Simulation summary

| compound | space group | theory | refractive index at long wavelengths | electronic permittivity | refractive index at 589 nm | birefringence at long wavelengths | birefringence at 589 nm | Abbe number |
|---|---|---|---|---|---|---|---|---|
| VRbBr3 | #194 | r2SCAN+U+rVV10 shifted to the HSE06 gap | 1.83 | 3.35 | 1.87 | 0.042 | 0.049 | 33 |